L21 Co2TiAl by PBE -> magnetic moment 1.0 μB per formula unit
orthorhombic SnVO4 [Cmmm] by r²SCAN+U+rVV10 -> net moment 1.00 μB per formula unit
tetragonal EuCu4Sn2 [I4/mcm] by PBEsol+SOC (remark: another spin order may be lower) -> magnetic moment per formula unit 6.85 μB
triclinic La7CrNb24O72 [P1] by r²SCAN (remark: the magnetic order is undecided) -> magnetic moment per formula unit 3.00 μB
monoclinic Cu2AgSnP7 [P21/m] by HSE06 -> total magnetic moment 0.00 μB per formula unit
orthorhombic TiVB [Cmcm] by r²SCAN -> net moment 0.00 μB per formula unit
monoclinic Tl3BiPu2S6 [C2/m] by r²SCAN+rVV10 -> magnetic moment 0.00 μB per formula unit
cubic IrAsSe [P213] by r²SCAN+rVV10 -> net moment 0.00 μB/formula unit
trilayer nickelate La438 by revPBE (remark: other calculations of this phase find no net moment) -> magnetic moment per formula unit 1.74 μB
hexagonal Fe5B [P-6m2] by r²SCAN -> total spin moment per formula unit 12.97 μB
ZnPdF4 [C2/c] by r²SCAN -> net magnetic moment per formula unit 0.00 μB
tetragonal Sr2RhMnN [P4/mmm] by PBEsol+SOC (remark: another spin order may be lower) -> magnetic moment per formula unit 4.22 μB
rhombohedral BaNi12B6 [R-3m] by r²SCAN -> net magnetic moment 0.00 μB/formula unit
cubic HoPd2In [Fm-3m] by r²SCAN (remark: 4f moments left out) -> net moment per formula unit 0.00 μB
trigonal Nb2VS4Te2 [P3m1] by rev-vdW-DF2 (remark: another spin order may be lower) -> total magnetic moment 1.04 μB per formula unit
trigonal RuTi2O6 [P312] by PBEsol (remark: another spin order may be lower) -> net magnetic moment 1.91 μB/formula unit
BiMnO3 [P21/m] by r²SCAN+U -> net magnetic moment 0.00 μB/formula unit
rhombohedral calcium ferrite [R-3m] by r²SCAN -> total spin moment 0.00 μB/formula unit
cubic MnFe [Pm-3m] by LDA (remark: other calculations of this phase find no net moment) -> net magnetic moment 2.90 μB/formula unit
Nb5TcNi2B6 [Cm] by PBEsol -> net magnetic moment per formula unit 0.00 μB
orthorhombic AuZrTe5 [Cmcm] by r²SCAN+rVV10 -> magnetic moment 0.00 μB/formula unit
tetragonal CaIn4Te3 [I4/mcm] by HSE06 -> total magnetic moment per formula unit 0.00 μB
rhombohedral BaMnF6 [R-3m] by PBEsol -> net magnetic moment 3.00 μB/formula unit
monoclinic Ni2Mn3O8 [C2/m] by HSE06 -> magnetic moment 5.00 μB/formula unit
monoclinic Be3Cl2F4 [C2/c] by r²SCAN -> magnetic moment 0.00 μB/formula unit
Cu2NiSe3 [P-6m2] by HSE06 (remark: another spin order may be lower) -> magnetic moment per formula unit 1.52 μB
triclinic Ni7Cu4Zn [P-1] by r²SCAN -> magnetic moment 3.11 μB per formula unit
monoclinic Zr8TiNbZn2Sb4 [C2] by r²SCAN+rVV10 (remark: the magnetic order is undecided) -> total magnetic moment per formula unit 0.00 μB
monoclinic RbLa4InTe4 [P2/m] by r²SCAN+rVV10 -> magnetic moment per formula unit 0.00 μB
hexagonal Mg2WMoN4 [P-6m2] by r²SCAN -> net moment per formula unit 0.00 μB
beta-PrZnPO by PBE (remark: 4f moments left out) -> magnetic moment 0.00 μB per formula unit
triclinic Nd6CuW2O13Cl5 [P-1] by r²SCAN+rVV10 (remark: 4f moments left out) -> net moment 0.00 μB/formula unit